In4Al2N3Sb3 [P3m1] by DFT (PBEsol) → volume of the conventional unit cell 242.4 Å³, number of atoms in the cell 12
Sc2Fe3Ge [P63/mmc] by DFT (r2SCAN) → volume of the conventional unit cell 179.4 Å³, number of atoms in the cell 12
Cu2IrO6 [Pnnm, #58] by DFT (r2SCAN) → volume of the conventional unit cell (18 atoms) 187.6 Å³
Y2Hf2Ru3Ir [I4mm] by MACE-MPA-0 (machine-learned potential) → volume of the conventional unit cell 296.6 Å³, number of formula units Z 2
Hf2ZrAg [P4/mmm] by DFT (r2SCAN) → volume of the conventional unit cell 84.32 Å³, number of atoms in the cell 4
NiAuSn2 [P21/m, #11] by DFT (r2SCAN) → volume of the conventional unit cell 152.6 Å³, number of formula units Z 2, volume per atom 19.07 Å³
Rb3GdB2O6 [Pnnm, #58] by PBE+U → volume of the conventional unit cell (24 atoms) 396.5 Å³
BaPtBiO6 [P-31c, #163] by DFT (PBEsol) → volume of the conventional unit cell (18 atoms) 292.7 Å³
C14 ZrAl2 [P63/mmc] by rVV10 → volume of the conventional unit cell 213.1 Å³, number of formula units Z 4, volume per atom 17.76 Å³
zinc monoarsenide [Pbca, #61] by DFT (r2SCAN) → volume of the conventional unit cell (Z = 8) 310.9 Å³
U2Hf [P6/mmm, #191] by hybrid DFT (HSE06) → volume of the conventional unit cell 61.10 Å³, number of atoms in the cell 3
RhPdZnSn [F-43m, #216] by DFT (r2SCAN) → volume of the conventional unit cell (16 atoms) 247.0 Å³
Mo2SSeTe2 [Pm, #6] by optB88-vdW → volume of the conventional unit cell (6 atoms) 142.4 Å³
zincblende cadmium(II) telluride [F-43m, #216] by DFT-LDA → volume of the conventional unit cell (8 atoms) 264.9 Å³
PbSiO3 [Pm-3m] by DFT (PBEsol) → volume of the conventional unit cell 51.13 Å³, number of formula units Z 1
HfSnSi2O8 [Cmmm, #65] by DFT (PBEsol) → volume of the conventional unit cell (24 atoms) 240.7 Å³
DyAg3Ga2 [P6/mmm, #191] by MACE-MPA-0 (machine-learned potential) → volume of the conventional unit cell 118.7 Å³, number of atoms in the cell 6
BaAl4O7 [C2/c] by DFT (r2SCAN) → volume of the conventional unit cell 663.4 Å³, number of atoms in the cell 48, volume per atom 13.82 Å³
KScTe4 [P4/nbm, #125] by LDA+U → volume of the conventional unit cell (Z = 2) 356.7 Å³, volume per atom 29.73 Å³
Cu3SbSe4 [I-42m, #121] by r²SCAN+rVV10 → volume of the conventional unit cell 357.0 Å³, number of formula units Z 2, volume per atom 22.31 Å³
Hf3FeIr2 [Cmmm, #65] by DFT (r2SCAN) → volume of the conventional unit cell (Z = 4) 406.1 Å³
AgAuAl2STe3 [P1, #1] by DFT (PBEsol) → volume of the conventional unit cell (8 atoms) 216.7 Å³
Fe10Al6B [P-31m, #162] by DFT (r2SCAN) → volume of the conventional unit cell 207.7 Å³, number of atoms in the cell 17, volume per atom 12.22 Å³
rubidium bromide [Pm-3m, #221] by PBEsol+D3(BJ) → volume of the conventional unit cell 63.12 Å³, number of formula units Z 1
Sr2Ge2Bi [P4/mbm, #127] by r²SCAN+rVV10 → volume of the conventional unit cell (Z = 2) 284.3 Å³, volume per atom 28.43 Å³
Ir5Ni [P4/mmm, #123] by hybrid DFT (HSE06) → volume of the conventional unit cell 80.47 Å³, number of atoms in the cell 6
Sc2HgIn [Fm-3m, #225] by BEEF-vdW → volume of the conventional unit cell (16 atoms) 363.7 Å³
MoFe [Cmme, #67] by PET-OMat-S (machine-learned potential) → volume of the conventional unit cell 110.4 Å³, number of formula units Z 4, volume per atom 13.80 Å³
Mn4Ga4AlIn3 [Imm2, #44] by MACE-MPA-0 (machine-learned potential) (remark: not the ground state) → volume of the conventional unit cell 439.6 Å³, number of atoms in the cell 24
InBNP [P3m1, #156] by PET-OMat-S (machine-learned potential) → volume of the conventional unit cell 56.47 Å³, number of formula units Z 1, volume per atom 14.12 Å³
calcium triphosphide [P-1, #2] by r²SCAN+rVV10 → volume of the conventional unit cell (Z = 2) 159.8 Å³
Ge11C [P3m1] by r²SCAN+SOC → volume of the conventional unit cell (12 atoms) 252.2 Å³, volume per atom 21.02 Å³